DFT results

DFT-r2SCAN gives HfNbCAs (space group P63mc) a plasma frequency of 2.67 eV, an RMS Fermi velocity of 5.04 ×10⁵ m/s, a ρλ of 38.8 ×10⁻¹⁶ Ω m², a lowest Drude plasma frequency of 2.44 eV, a maximum Drude plasma frequency of 2.78 eV and a product of bulk resistivity and mean free path (ρ_0λ) along the optimal axis of 34.8 ×10⁻¹⁶ Ω m².
r2SCAN+U gives K4CuMg3F12 (space group I4/mmm) a magnetic moment of 0.05 μB/atom.
the Bethe-Salpeter equation (on r2SCAN's bands) gives Sr2BiCoTi2O9 (space group P-3m1) a S_1 exciton binding energy (BSE) of 1.185 eV, a splitting between the lowest singlet and the first non-dark singlet of 1010 meV and an energy of the lowest singlet exciton relative to the lowest triplet of 667.9 meV.
r2SCAN+U shifted to the HSE06 gap gives CaCo(SeO4)2 (space group R-3) an energy at which direct absorption first reaches 1 per micrometre of 5.14 eV, a calculated onset energy in excess of the band gap E_g of 0.95 eV, an energy at which direct absorption first reaches 10 per micrometre of 5.72 eV, an α at 589 nm (direct transitions only) of 0.00 per μm and an ideal solar cell efficiency η (thickness L = 0.5 μm, direct absorption) of 0.0 %.
DFT-PBEsol predicts that ScNbO4 (space group C2/m) has a formation energy per atom of -3.18 eV atom⁻¹.
DFT-r2SCAN predicts that LaSc5Rh4 (space group P4/mmm) has a reflectivity at 450 nm of 41 %, a reflectivity at 550 nm of 54 %, a reflectivity at 633 nm of 56 % and a reflectivity at 650 nm of 57 %.
r2SCAN+rVV10 predicts that RbCrP2Se5S2 (space group C2) has a calculated change in the smallest direct energy gap per unit volumetric strain of 0.76 eV, a fractional change in magnetic moment per fractional change in volume of 0.12 and a hydrostatic bulk modulus of 20.3 GPa.
DFT-r2SCAN predicts that NiIr2Zn8 (space group Immm) has an interband contribution to ε_2 at 3 eV of 12 and an interband contribution to ε_2 at 5 eV of 8.6.
RPA@r2SCAN gives KZrS2 (space group R-3m) a formation energy per atom of -1.78 eV atom⁻¹.
DFT-r2SCAN gives MgCr4S8 (space group R-3m) an electric field gradient V_zz at Mg of -0.23 ×10²¹ V/m², an asymmetry parameter η of the Mg EFG tensor of 0.00, a Mg quadrupolar coupling magnitude of 1.09 MHz and a highest Mg NQR frequency of 0.328 MHz.
r2SCAN+rVV10 shifted to the HSE06 gap gives Rb2CdUSe4 (space group P2/m) a calculated onset energy in excess of the band gap E_g of 0.52 eV, an energy at which direct absorption first reaches 10 per micrometre of 3.23 eV, an α at 589 nm (direct transitions only) of 0.00 per μm and an ideal solar cell efficiency η (thickness L = 0.5 μm, direct absorption) of 5.1 %.
HSE06+SOC predicts that holes in RbCuC2 (space group P42/mmc) has a maximum power factor divided by relaxation time at 300 K of 53 ×10¹⁰ W/(m K² s), a maximum power factor divided by relaxation time at 600 K of 89 ×10¹⁰ W/(m K² s) and a maximum power factor divided by relaxation time at 900 K of 100 ×10¹⁰ W/(m K² s).
DFT-r2SCAN predicts that the (001) YZr4O9 surface (space group P1) (O-terminated, with Zr and O beneath) has a work function φ of 2.36 eV.
r2SCAN+rVV10 shifted to the HSE06 gap predicts that Sr5P8 (space group C2/m) has a long-wavelength refractive index of 2.81, an optical permittivity ε_opt of 7.92, a n at 589 nm of 3.42, an optical birefringence (λ → ∞) of 0.086, a birefringence Δn at 589 nm of 0.075 and an energy at which direct absorption first reaches 1 per micrometre of 2.16 eV.
r2SCAN with HSE06 band edges predicts that a substitutional manganese impurity at the magnesium site in Li2MgBr4 (space group Cmmm) has an unpaired electron count at charge +2 of 3, an unpaired electron count at charge +1 of 4, an unpaired electron count at charge 0 of 5 and an unpaired electron count at charge -1 of 4.
r2SCAN+rVV10 gives Cd2Sn2AsP3 (space group C2) a κ_lat along the a axis at 300 K from the phonon Boltzmann equation in r2SCAN of 12.41 W/m-K, a κ_lat,b (300 K, BTE, r2SCAN) of 11.12 W/m-K, a κ_L,c(300 K) from DFT (r2SCAN) + phonon BTE of 12.29 W/m-K, a Λ_50 at 300 K (phonon BTE, r2SCAN) of 328.6 nm, a lattice contribution to the thermal conductivity at 300 K (directional average, single isotope per element, r2SCAN + BTE) of 12.31 W/m-K and a r2SCAN+rVV10 four-phonon scattering fraction for heat-carrying modes at 300 K of 17.3 %.
DFT-r2SCAN gives SrMg5Ge3 (space group Cmcm) a product of resistivity and electron mean free path along the least favourable axis of 740 ×10⁻¹⁶ Ω m².
DFT-r2SCAN predicts that HoNiIn (space group P-62m) has a per-atom electron population of the occupied Ho(5d) states of 2.2, a normalized first moment of the occupied Ho 5d projected density of states about E_F of -2.15 eV, a per-atom electron population of the occupied Ni(3d) states of 8.9, a normalized first moment of the occupied Ni 3d projected density of states about E_F of -1.64 eV, a per-atom electron population of the occupied In(5s) states of 1.1 and a normalized first moment of the occupied In 5s projected density of states about E_F of -5.94 eV.
r2SCAN+U predicts that Ca2FeSbO6 (space group P21/m) has an elastic constant C44 of 107 GPa, an elastic constant C55 of 75.9 GPa, an elastic constant C66 of 90.6 GPa, an elastic constant C15 of 1.6 GPa, an elastic constant C25 of 2.6 GPa and an elastic constant C35 of -2.2 GPa.
DFT-PBEsol gives HfZr2TiN4 (space group C2/m) a minimum optical phonon frequency ω_min at the Γ point (imaginary modes negative) of 145.2 cm^-1.
r2SCAN with HSE06 band edges predicts that a missing sodium atom in Na2Se3 (space group Pnma) (remark: further charges may be stable) has a transition level ε(0/-) measured from the VBM of 0.41 eV and a transition level ε(0/-) measured down from the CBM of 0.99 eV.
r2SCAN+rVV10 with HSE06 band edges predicts that the ScPdSb (100)/Xe (100) interface, lattice match 4 has a VBM of ScPdSb relative to Xe of 5.40 eV and a CBM of ScPdSb relative to Xe of -1.17 eV.
DFT-r2SCAN predicts that SnAt2 (space group P-3m1) has a formation energy per atom of -0.38 eV atom⁻¹.
r2SCAN+U+rVV10 predicts that TlFe2SnCl8 (space group P1) has an E_hull of 109 meV per atom, a density of 3.51 g/cc and a formation energy with SOC of -1.087 eV atom⁻¹.